First-principles data

Calculations on MgNiCuZn (F-43m) (at 5 GPa) with DFT-LDA yield a volume of 12.0 A^3/atom.
With r2SCAN+rVV10, we obtain for BaPt2SnBi (P21/m) a real part of the dielectric function at 633 nm of -4.3 and a dielectric loss factor ε″ at 633 nm wavelength of 15.
Calculations on Rh6CuGa5 (Cmmm) with r2SCAN meta-GGA yield a K0 of 214 GPa.
With r2SCAN+rVV10, we obtain for PdCuAg2Cl6 (No. 1) a ΔE_hull of 44 meV atom⁻¹, a cohesive energy (E_coh) of 2.96 eV atom⁻¹ and a mass per unit volume of 4.45 g/cm³.
With an estimate of Ce³⁺'s light (r2SCAN+U ΔSCF and a learned potential's force constants, scaled to measurement), we obtain for LuKCs2H6 (No. 225) an estimated Ce³⁺ 5d–4f photoluminescence (PL) energy of 1.92 eV.
With r2SCAN+rVV10, we obtain for HgBaNaAs (No. 216) a calculated Eg of 0.97 eV.
Calculations on a (101)-oriented CuMn3Ca2Ge4 surface (No. 115) (terminated by a half-occupied layer of Ca, with MnCu beneath and, on the other side, terminated by a half-occupied layer of Ca, with 2 Mn beneath) with r2SCAN meta-GGA yield an average surface energy of 1.25 J m⁻² and a mean tensile surface stress averaged over in-plane directions of -0.2 N/m.
Calculations on In3Ni2Mg8 (No. 65) with r2SCAN meta-GGA yield a principal EFG component Vzz at the Ni site of -1.81 ×10²¹ V/m², an electric field gradient asymmetry η at the nickel nucleus of 0.39, a Ni quadrupolar coupling constant CQ (absolute value) of 7.09 MHz and a highest Ni NQR frequency of 3.63 MHz.